First-principles data

1. Ag2Ga2GeO6 (C2/m, No. 12), positive charge carriers (holes): HSE06 + SOC thermoelectric power (TEP) at 300 K with doping of 1e+18 per cubic centimetre 638 μV/K, thermoelectric power (TEP) at 300 K with doping of 1e+19 per cubic centimetre 440 μV/K, thermoelectric power (TEP) at 300 K with doping of 1e+20 per cubic centimetre 245 μV/K, thermoelectric power (TEP) at 300 K with doping of 1e+21 per cubic centimetre 74 μV/K
2. TlAg3S2 (P-3m1): HSE06 calculated energy gap 1.83 eV
3. IrGaGe (P4mm, No. 99): PBEsol mass density 11.53 g/cm³, energy relative to competing phases 175 meV atom⁻¹, electronic density of states at the Fermi level N(E_F) 0.386 per eV per atom
4. CuSnBi (F-43m, No. 216), pressure: 3 GPa: LDA lowest zone-center optical phonon frequency (negative if imaginary) 96.75 cm⁻¹
5. Pb3Zn2Te5 (C2/m, No. 12): PBEsol cell volume per atom 28.9 Å^3/atom
6. Na3RhF7 (Cm): r2SCAN density-of-states mass of conduction electrons 17 m_e, conduction band effective density of states N_c at 300 K 1.7e+21 cm⁻³, gap to the next-higher conduction band in the same spin channel 2.37 eV, energy separation to the opposite-spin conduction band minimum 2.01 eV, hole effective mass m_p* 18 m_e, density-of-states mass m_d* for holes 8.5 m_e
7. ZrTi2Ni2Pd2As4 (Pm, No. 6), positive charge carriers (holes): r2SCAN + SOC (remark: The undoped crystal's own electrons and holes change the coefficient by 10 μV/K or more up to 10²⁰ per cm³ at 300 K, up to 10²¹ at 600 K and up to 10²¹ at 900 K, and the second set's often at heavier doping and lower temperature too. Those values, of which some even have their sign reversed, hang on the overlap, and on giving electrons and holes the same relaxation time. r2SCAN can close a real gap) thermoelectric power (TEP) at 300 K with doping of 1e+18 per cubic centimetre -14 μV/K, thermoelectric power (TEP) at 300 K with doping of 1e+19 per cubic centimetre -13 μV/K, thermoelectric power (TEP) at 300 K with doping of 1e+20 per cubic centimetre -4 μV/K, thermoelectric power (TEP) at 300 K with doping of 1e+21 per cubic centimetre 33 μV/K
8. Sc5C3N (P63mc), +4.5% shear strain between [0001] and [1-100]: SOGGA (remark: doubtful: differences from other cells or methods may come from unequal k-meshes, smearings or other settings) lowest zone-center optical phonon frequency (negative if imaginary) 33.08 cm⁻¹
9. Nb2WSeS5 (Cm, No. 8): r2SCAN+rVV10 ε′(633 nm) 10, ε″(633 nm) 0.98
10. V2MoFe (P4/mmm, No. 123): r2SCAN CIE 1976 lightness 81, a* (CIELAB colour) -2, colour coordinate b* 1, chroma C* 2
11. La2MnScS6 (P21/c, No. 14): r2SCAN ⟨V_Bader⟩(La) 20.5 Å3, ⟨V_Bader⟩(Mn) 10.2 Å3, ⟨V_Bader⟩(Sc) 10.0 Å3, ⟨V_Bader⟩(S) 26.4 Å3
12. Ni5AsSe2 (I4/mmm): r2SCAN+rVV10 bulk elastic modulus 56 GPa
13. C8H16Cl6O5Re2 (P-1): r2SCAN+rVV10 average Re Bader charge 2.51 e, average H Bader charge 0.05 e, average C Bader charge 0.20 e, average O Bader charge -0.91 e, average Cl Bader charge -0.48 e
14. SrMg5Ni2 (Immm, No. 71): r2SCAN Im ε_inter at ħω = 0.5 eV 93, Im ε_inter at ħω = 0.75 eV 44, Im ε_inter at ħω = 1 eV 28, Im ε_inter at ħω = 1.25 eV 22, Im ε_inter at ħω = 1.5 eV 15, Im ε_inter at ħω = 2 eV 17
15. NbIr3/4H-SiC(000-1): r2SCAN interfacial energy σ 1.50 J/m²
16. Pd3VSe4 (P-43m): r2SCAN+rVV10 ε′(633 nm) 1.5, ε″(633 nm) 9.5